{"compound": "Ag2Cl8OsTl", "space_group": "P-1", "method": "r²SCAN+rVV10", "total magnetic moment [μB/formula unit]": 0.00}
{"compound": "CoIn4Ni3", "space_group": "Im-3m", "method": "HSE12", "remark": "another spin order may be lower", "total magnetic moment [μB/formula unit]": 1.76}
{"compound": "CaF6Mn", "space_group": "P312", "method": "r2SCAN", "remark": "another spin order may be lower", "total magnetic moment [μB/formula unit]": 3.00}
{"compound": "AsGe16MoSi31Sn15", "space_group": "P1", "method": "r2SCAN", "remark": "the magnetic order is undecided", "total magnetic moment [μB/formula unit]": 3.00}
{"compound": "La2FeO4", "space_group": "I4/mmm", "method": "LDA", "remark": "other calculations of this phase find no net moment", "total magnetic moment [μB/formula unit]": 2.78}
{"compound": "BiNiO4", "space_group": "I41md", "method": "HSE06", "total magnetic moment [μB/formula unit]": 1.00}
{"compound": "FTe4Y3", "space_group": "C2/m", "method": "r²SCAN+rVV10", "total magnetic moment [μB/formula unit]": 0.00}
{"compound": "F8Ga2InRb", "space_group": "Pmmn", "method": "r²SCAN+rVV10", "total magnetic moment [μB/formula unit]": 0.00}
{"compound": "Cu3GeO4", "space_group": "Pmn21", "method": "LDA", "total magnetic moment [μB/formula unit]": 0.00}
{"compound": "BaF6Nb", "space_group": "R-3m", "method": "r2SCAN", "remark": "the magnetic order is undecided", "total magnetic moment [μB/formula unit]": 1.00}
{"compound": "AlMn2S8Ti3", "space_group": "R-3m", "method": "PBEsol+SOC", "remark": "another spin order may be lower", "total magnetic moment [μB/formula unit]": 7.42}
{"compound": "FePt2Rh", "space_group": "I-4m2", "method": "r2SCAN", "remark": "another spin order may be lower", "total magnetic moment [μB/formula unit]": 4.66}
{"compound": "CrPdSe4", "space_group": "P2/m", "method": "r2SCAN", "remark": "another spin order may be lower", "total magnetic moment [μB/formula unit]": 2.61}
{"compound": "Nd2P2SeS", "space_group": "P-1", "method": "r2SCAN", "remark": "4f moments left out", "total magnetic moment [μB/formula unit]": 0.00}
{"compound": "Mn3O6Te", "space_group": "R-3", "method": "TASK", "remark": "other calculations of this phase find no net moment", "total magnetic moment [μB/formula unit]": 15.0}
{"compound": "Ga2Mg3Se6", "space_group": "R3", "method": "r2SCAN", "total magnetic moment [μB/formula unit]": 0.00}
{"compound": "Ni5O15Sr6", "space_group": "R32", "method": "r²SCAN+U", "remark": "the magnetic order is undecided", "total magnetic moment [μB/formula unit]": 2.00}
{"compound": "CaPd2Sc", "space_group": "P4/mmm", "method": "r2SCAN", "total magnetic moment [μB/formula unit]": 0.00}
{"compound": "zincblende PoZn", "method": "r2SCAN", "total magnetic moment [μB/formula unit]": 0.00}
{"compound": "spinel MgSe4Y2", "method": "r2SCAN", "total magnetic moment [μB/formula unit]": 0.00}
{"compound": "Ag2CdSe2SiTe2", "space_group": "C2", "method": "r²SCAN+rVV10", "total magnetic moment [μB/formula unit]": 0.00}
{"compound": "GeS4Zn2", "space_group": "I-42m", "method": "r²SCAN+rVV10", "total magnetic moment [μB/formula unit]": 0.00}
{"compound": "GeSeTe", "space_group": "P-1", "method": "r²SCAN+rVV10", "total magnetic moment [μB/formula unit]": 0.00}
{"compound": "ThFe2Ni3", "space_group": "P6/mmm", "method": "r2SCAN", "total magnetic moment [μB/formula unit]": 6.58}
{"compound": "Ga2Ni3Te2", "space_group": "R-3m", "method": "r2SCAN", "total magnetic moment [μB/formula unit]": 0.00}
{"compound": "TiAl3-type Pt3V", "method": "HSE06+D3", "total magnetic moment [μB/formula unit]": 1.15}
{"compound": "Fe7Ir", "space_group": "Im-3m", "method": "r2SCAN", "total magnetic moment [μB/formula unit]": 19.95}
{"compound": "LuBeGe", "space_group": "P-6m2", "method": "r²SCAN+rVV10", "total magnetic moment [μB/formula unit]": 0.00}
{"compound": "LiO5SiTa", "space_group": "Cc", "method": "r2SCAN", "total magnetic moment [μB/formula unit]": 0.00}
{"compound": "AuBr2Ca2P", "space_group": "P63/mmc", "method": "r2SCAN", "total magnetic moment [μB/formula unit]": 0.00}
{"compound": "BaH3Si", "space_group": "C2/m", "method": "HSE06", "total magnetic moment [μB/formula unit]": 0.00}
{"compound": "CeHf3O8", "space_group": "P1", "method": "r2SCAN", "total magnetic moment [μB/formula unit]": 0.00}